First-principles data

Task: estimate the DFT-PBEsol result for V5Cr (Cmmm).
Answer: unit cell volume 151.2 Å³ and number of formula units Z 2

Q: What does DFT-r2SCAN give for tetragonal Hf2O3 (No. 137)?
A: The volume of the conventional unit cell (10 atoms) is 109.8 Å³.

Task: estimate the GFN1-xTB (tight binding) result for trigonal GeSi3C3Sn (No. 156).
Answer: unit cell volume 226.5 Å³, number of atoms in the cell 16 and volume per atom 14.15 Å³

Q: What does DFT-r2SCAN give for orthorhombic Pd3Ge2O5 (No. 31)?
A: The unit cell volume is 222.0 Å³ and the number of atoms in the cell is 20.

Q: What does DFT-PBE give for rhombohedral GeSi3 (No. 160)?
A: The unit cell volume (hexagonal axes) is 508.2 Å³ and the number of formula units Z is 6.

Task: estimate the vdW-DF2 result for rhombohedral MgCN2 (No. 166).
Answer: unit cell volume (hexagonal axes) 138.7 Å³ and number of formula units Z 3

Task: estimate the MACE-MPA-0 (machine-learned potential) result for monoclinic Sc6InGa2S3 (No. 12).
Answer: conventional cell volume (24 atoms) 478.1 Å³

Task: estimate the DFT (LDA) result for CuSnSb (Pmn21).
Answer: volume of the unit cell 131.4 Å³ and number of formula units Z 2

Q: What does DFT-HSE06 give for orthorhombic Ti6Mn3TlIn2 (No. 65)?
A: The conventional cell volume is 381.2 Å³ and the number of formula units Z is 2.

Task: estimate the r2SCAN+rVV10 result for monoclinic Na2Sn3Cl8 (No. 12).
Answer: volume of the unit cell 732.7 Å³ and number of atoms in the cell 26

Q: What does DFT-r2SCAN give for cubic Ba3SrAu (No. 221)?
A: The unit cell volume is 277.5 Å³ and the number of formula units Z is 1.

Task: estimate the DFT-r2SCAN result for Sc2MgAu2 (P4/mbm).
Answer: unit-cell volume 203.7 Å³ and number of atoms in the cell 10

Q: What does DFT-r2SCAN give for monoclinic KLu2NbO6 (No. 12)?
A: The volume of the conventional unit cell is 536.4 Å³ and the number of atoms in the cell is 40.

Q: What does SCAN give for tetragonal MoSe2 (No. 136)?
A: The conventional cell volume is 127.6 Å³ and the number of formula units Z is 2.

Q: What does OFR2 give for tetragonal Ta2NbIn (No. 123)?
A: The unit cell volume (Z = 1) is 73.88 Å³ and the volume per atom is 18.47 Å³.

Q: What does DFT (LDA) give for MgScB4 (Pmmm)?
A: The conventional cell volume is 56.28 Å³, the number of formula units Z is 1 and the volume per atom is 9.380 Å³.

Task: estimate the DFT-PBEsol result for BiScAl2O6 (P21/c).
Answer: unit-cell volume (Z = 2) 237.3 Å³

Q: What does r2SCAN+rVV10 give for monoclinic K2NdP2S7 (No. 14)?
A: The cell volume is 1203 Å³ and the number of atoms in the cell is 48.

Task: estimate the DFT-PBE result for cubic FeNi (No. 221).
Answer: unit-cell volume 23.18 Å³ and number of formula units Z 1

Q: What does rev-vdW-DF2 give for monoclinic Ga8Te5Se2S (No. 6)?
A: The unit-cell volume is 453.7 Å³ and the number of atoms in the cell is 16.

Q: What does MS0 give for tetragonal TaTi2Al4 (No. 139)?
A: The unit cell volume (14 atoms) is 227.8 Å³ and the volume per atom is 16.27 Å³.

Q: What does DFT-PBEsol give for orthorhombic B5PBi2Sb2 (No. 44)?
A: The volume of the conventional unit cell (20 atoms) is 346.8 Å³.

Task: estimate the DFT-r2SCAN result for orthorhombic Na3BO3 (No. 58).
Answer: unit cell volume 332.9 Å³, number of atoms in the cell 28 and volume per atom 11.89 Å³

Q: What does DFT-r2SCAN give for trigonal AgCuAl4 (No. 156)?
A: The volume of the conventional unit cell is 92.23 Å³ and the number of atoms in the cell is 6.

Q: What does DFT-PBEsol give for orthorhombic Ti3N2O3 (No. 63)?
A: The unit cell volume is 361.0 Å³, the number of formula units Z is 4 and the volume per atom is 11.28 Å³.

Task: estimate the PET-OMat-S+D3(BJ) (machine-learned potential) result for 2H-PbI2 (No. 164).
Answer: unit cell volume 125.4 Å³ and number of atoms in the cell 3

Task: estimate the r2SCAN+rVV10 result for tetragonal ThNAt (No. 129).
Answer: volume of the conventional unit cell 164.4 Å³ and number of atoms in the cell 6

Task: estimate the DFT-r2SCAN result for tetragonal NaPt4Ge2 (No. 136).
Answer: volume of the unit cell 238.0 Å³ and number of formula units Z 2

Task: estimate the r2SCAN+U+rVV10 result for orthorhombic KMnO2 (No. 31).
Answer: unit cell volume (8 atoms) 105.0 Å³

Task: estimate the revTPSS result for cubic Fe3Zn (No. 221).
Answer: conventional cell volume (4 atoms) 46.36 Å³

Task: estimate the DFT-PBEsol result for hexagonal BeLa2As2Te (No. 187).
Answer: cell volume (6 atoms) 196.6 Å³ and volume per atom 32.77 Å³

Q: What does MACE-MPA-0 (machine-learned potential) give for Pt5AlP (P4/mmm)?
A: The unit cell volume (Z = 1) is 106.5 Å³.